Q: What Sommerfeld coefficient has been measured for Y5Si3?
A: 22.16 mJ/(mol K²).

Q: What Sommerfeld coefficient has been measured for Ti0.3V0.7 (Im-3m, bcc)?
A: 10.6 mJ/(mol K²).

Q: What Sommerfeld coefficient has been measured for CeRu2Si2 (heavy fermion)?
A: 350 mJ/(mol K²).

Task: give the experimental result for V (bcc, recommended value).
Answer: Sommerfeld coefficient 9.75 mJ/(mol K²)